Calculated properties

formula  symmetry  case  functional  remark  result
MgHgS$_2$  P-4m2  -  PET-OMAD-S (machine-learned potential)  -  stiffness matrix element C44 23.93 GPa; Voigt-Reuss-Hill Poisson ratio ν$_{VRH}$ 0.371; polycrystalline longitudinal sound velocity 3.946 km s⁻¹; isotropic aggregate V$_S$ 1.786 km s⁻¹; Θ$_D$ (elastic) 208.4 K
HgIn(01-12) [R-3m] deposited on MoSe$_2$(0001) [P6$_3$/mmc]  -  -  r2SCAN+rVV10  -  shortest interatomic distance across the interface 3.27 Å; interface dipole potential -0.26 eV
AuBiOTe  Cmme  at 4.5 GPa  vdW-DF3-opt1  -  density of states N(E) averaged over approximately E$_F$ ± 0.2 eV 0.019 states/eV per atom
WMo2S6  P3m1  -  r2SCAN with spin–orbit coupling  The undoped crystal's own electrons and holes change the coefficient by 10 μV/K or more up to 10¹⁸ per cm³ at 900 K, and the second set's often at heavier doping and lower temperature too. Those values hang on the gap, and on giving electrons and holes the same relaxation time. r2SCAN usually makes a gap too narrow. HSE06 gives these bands a gap of 1.45 eV  intrinsic Seebeck coefficient at 600 K -145 μV K⁻¹; intrinsic Seebeck coefficient at 900 K -70 μV K⁻¹
InGaAs$_2$  P-42c  -  DFT-r2SCAN  -  bulk modulus B$_0$ 64 GPa
Ca$_2$MnO$_4$  Pbam  -  DFT-HSE06  -  calculated min. direct gap 3.27 eV
InPd$_4$Bi$_2$Sb  Imm2  -  r2SCAN+SOC  -  calculated band gap 0.00 eV
C$_{15}$H$_{18}$F$_2$O$_4$  P2$_1$  -  r2SCAN+rVV10  -  hole effective mass at 7° from the c axis 4.7 m_e; hole effective mass along the b axis 12 m_e; hole effective mass at 7° from the normal to the bc plane 14 m_e
Sr$_2$CuAg  Amm2  -  DFT-r2SCAN  -  formation energy per atom -0.15 eV per atom
Zr$_5$FeRu$_4$  P4/mmm  -  DFT-r2SCAN  -  formation energy per atom -0.58 eV per atom
SrCd$_2$Ge$_2$  I4/mmm  -  DFT-r2SCAN  -  average net Bader charge per Sr atom 1.42 e; average net Bader charge per Cd atom 0.08 e; average net Bader charge per Ge atom -0.79 e
α-Hf(HPO$_4$)$_2$·H$_2$O  -  excess electron self-trapped as a small polaron  r2SCAN+rVV10  -  polaron binding energy 0.97 eV; depth of the level below the bottom of the conduction band 2.17 eV; structural distortion energy ΔE$_{dist}$ 1.20 eV; activation energy for hopping 0.31 eV